Calculated properties

## magnesium zinc oxide MgZn3O4 (Pmn2_1)
r2SCAN+rVV10 results
cell volume V: 187.4 Å³
number of atoms in the cell: 16
volume per atom: 11.71 Å³

## MgScTiCSn (Pmmm)
MACE-MPA-0 (machine-learned potential) results
cell volume V (5 atoms): 84.58 Å³

## intermetallic Cd3HfRh8 (P3m1)
BEEF-vdW results
cell volume V (Z = 1): 200.9 Å³

## FeNi3ZnAl3 (P4mm)
PBE results
cell volume V: 96.14 Å³
number of atoms in the cell: 8
volume per atom: 12.02 Å³

## intermetallic FrCs8 (I4/mmm)
r2SCAN results
cell volume V: 2213 Å³
number of atoms in the cell: 18
volume per atom: 122.9 Å³

## ScPtNS (P4/mmm)
mBEEF results
cell volume V (4 atoms): 56.86 Å³

## intermetallic FeRuIr2 (P4/mmm)
r2SCAN results
cell volume V: 54.16 Å³
number of atoms in the cell: 4

## molybdenum mercury indium fluoride MoHgInF6 (P312)
mBEEF results
cell volume V (Z = 1): 197.9 Å³

## cesium yttrium tin chloride CsYSnCl6 (P312)
mBEEF results
cell volume V: 340.0 Å³
number of formula units Z: 1

## barium monosilicide (P2_12_12_1)
r2SCAN results
cell volume V: 501.8 Å³
number of atoms in the cell: 16

## intermetallic TaNb2Mn (Immm)
r2SCAN results
cell volume V: 128.9 Å³
number of atoms in the cell: 8

## La2AgIn3 (P3m1)
r2SCAN results
cell volume V: 167.2 Å³
number of formula units Z: 1
volume per atom: 27.86 Å³

## barium indium niobate (P4/mmm)
r2SCAN results
cell volume V (10 atoms): 144.5 Å³

## scandium hafnium nitride ScHf4N6 (C2/m)
r2SCAN results
cell volume V (22 atoms): 272.6 Å³

## Cu2InAlOSe3 (P1)
PBEsol results
cell volume V: 155.5 Å³
number of formula units Z: 1
volume per atom: 19.43 Å³

## intermetallic Pd4SnBi (F-43m)
r2SCAN results
cell volume V: 442.4 Å³
number of formula units Z: 4
volume per atom: 18.43 Å³

## Al5P4As (R-3m)
HSE12s results
cell volume V (hexagonal axes, 30 atoms): 489.4 Å³

## Cu3SbSe3 (Pnma)
MS2 results
cell volume V: 564.2 Å³
number of atoms in the cell: 28

## intermetallic PdCo5 (P-6m2)
PET-OMat-S (machine-learned potential) results
cell volume V: 70.34 Å³
number of atoms in the cell: 6
volume per atom: 11.72 Å³

## BC8 germanium
Tersoff (force field) results
cell volume V (16 atoms): 335.7 Å³
volume per atom: 20.98 Å³

## cesium thallium titanium oxide CsTlTiO3 (P2_1/m)
HSEsol results
cell volume V: 235.2 Å³
number of formula units Z: 2

## intermetallic Y2ZnAl (P4/mmm)
PBEsol results
cell volume V: 89.10 Å³
number of formula units Z: 1

## thallium tin fluoride Tl2SnF6 (P-3m1)
r2SCAN results
cell volume V (Z = 1): 151.7 Å³

## CuSbSeTe (R-3m)
PET-OMat-S+D3(BJ) (machine-learned potential) results
cell volume V (hexagonal axes, Z = 6): 593.7 Å³
volume per atom: 24.74 Å³

## intermetallic Ti3RhCo2 (P4/mmm)
HSE06 results
remark: doubtful
cell volume V (6 atoms): 84.00 Å³
volume per atom: 14.00 Å³

## GaSb2Se (C2/m)
r2SCAN results
cell volume V (16 atoms): 524.0 Å³

## hexagonal tungsten(VI) oxide (P6/mmm)
PBE results
cell volume V: 184.7 Å³
number of formula units Z: 3

## LiCd2AlTe4 (I-4)
r2SCAN results
cell volume V: 518.2 Å³
number of atoms in the cell: 16
volume per atom: 32.39 Å³

## tetragonal potassium azide
vdW-DF-cx results
cell volume V (16 atoms): 264.3 Å³

## indium gallium aluminum selenide In2GaAlSe6 (C2/c)
r2SCAN results
cell volume V: 1063 Å³
number of atoms in the cell: 40

## Hg2STe (P3m1)
Stillinger-Weber (force field) results
cell volume V: 232.1 Å³
number of formula units Z: 2
volume per atom: 29.01 Å³

## Y6CrGe (P21/m)
r2SCAN results
cell volume V: 466.4 Å³
number of atoms in the cell: 16